Calculated properties

1. HfZn2Ga [P4/mmm]: r2SCAN electric field gradient (EFG) Vzz at hafnium nuclei 0.99 ×10²¹ V/m², asymmetry parameter η of the Hf EFG tensor 0.00, Hf NQCC (absolute value) 80.7 MHz, Hf NQR frequency ν_NQR (highest line) 17.3 MHz, electric field gradient (EFG) Vzz at zinc nuclei 4.96 ×10²¹ V/m², asymmetry parameter η of the Zn EFG tensor 0.18
2. BaLaAgSe3 [Cmcm], (011) surface, ending in Ag over Se, from the bulk band edges: r2SCAN+rVV10 CBM depth below vacuum 3.76 eV
3. BaMn3(PO4)3 [Imma]: r2SCAN+U paramagnetic Curie–Weiss temperature 79 K
4. HfSiO4 [I41/amd], N on O's site next to Si on Hf's site: r2SCAN (remark: N_O–Si_Hf(+5) may not be converged; N_O–Si_Hf(+4) may not be converged) (5+/4+) defect level above the top of the valence band -0.13 eV
5. Y8Ge3PSe3 [R-3m]: r2SCAN+rVV10 interstitial electron count per f.u. 0.12
6. thortveitite-type Ca2As2O7(1 1 0), film 5.5 angstroms in thickness: PBEsol+D3(BJ) (remark: doubtful: the cells may differ in a second way, such as a distortion that only some of them made, so their differences needn't come from the stated change) surface ionization energy 6.57 eV
7. SrMgZnGa2 [I-4m2]: HSE06 mean atomic volume 22.5 Å³ per atom
8. YPt4Ga2Al [R-3m]: r2SCAN average Bader charge of Y 1.87 e, average Bader charge of Pt -1.37 e, average Bader charge of Ga 0.70 e, average Bader charge of Al 2.23 e
9. MgCd3Te4 [I-42m], Al-for-Mg substitution (AlMg), under the most favorable growth conditions for the defect: r2SCAN+rVV10 with HSE06 band edges E_form at the VBM (q = +1) -1.10 eV, E_form at the VBM (q = 0) 0.89 eV, E_form at the VBM (q = -1) 3.52 eV
10. Si29Mg8.7O53.6N8.7 glass: a learned potential density ρ 2.522 g/cm^3, atomic number density ρ0 75.743 atoms/nm³, ⟨CN_cation⟩ 4.142
11. Fm-3m Au(111) on F-43m ZnTe(111)A, fit 4: r2SCAN+rVV10 with HSE06 band edges (remark: this method failed a lab check: a barrier's change between two metals on one substrate) ΦBn 1.44 eV, ΦBp 0.594 eV [experiment: Au on ZnTe: Schottky barrier for holes = 0.65 eV]
12. α-BeI2, mobile electrons: HSE06 + SOC thermopower at room temperature for a doping level of 1e+18 cm⁻³ -533 μV/K, thermopower at room temperature for a doping level of 1e+19 cm⁻³ -336 μV/K, thermopower at room temperature for a doping level of 1e+20 cm⁻³ -148 μV/K, thermopower at room temperature for a doping level of 1e+21 cm⁻³ -38 μV/K
13. NiSi/InGaP2(110) Schottky contact: r2SCAN with HSE06 band edges (remark: this method failed a lab check: a barrier's change between two contacts on one III–V crystal; this method failed a lab check: a barrier's change between two nitrides or other such compounds on Si or Ge) ΦBn 0.748 eV, ΦBp 0.985 eV
14. ErMn2Si2 [I4/mmm]: PBEsol mean atomic volume 15.0 Å³ per atom
15. La2Sn2O7 [Fd-3m]: r2SCAN mean atomic volume 14.0 Å³ per atom
16. CaLaAl [R-3m]: r2SCAN imaginary part of the dielectric constant due to interband transitions at 3 eV 10, imaginary part of the dielectric constant due to interband transitions at 5 eV 3.8